Simulation summary

ζ-V2O5 (C2/m) by r2SCAN => shear modulus 37.3 GPa, Young's modulus 93.6 GPa, Poisson ratio 0.25, density 3.46 g/cm³, hydrostatic bulk modulus 48.9 GPa, universal anisotropy index 2.0 [measured: V2O5 (Pmmn): density 3.36 g/cm³ (293 K), bulk modulus 50 GPa]
Ac4AsS3 (I4/mmm) by r2SCAN => bulk modulus 74 GPa